First-principles data

Compound  Space group  Functional  Result
Pnma MoO3(100) on I-42d CuAlTe2(001)  -  r2SCAN+rVV10 with HSE06 band edges  valence band offset (MoO3 relative to CuAlTe2) -2.14 eV; conduction band offset (MoO3 relative to CuAlTe2) -1.05 eV
Cs5ScWO4(BO3)2  P2_1, No. 4  r²SCAN  ΔE vs. competing phases 4 meV per atom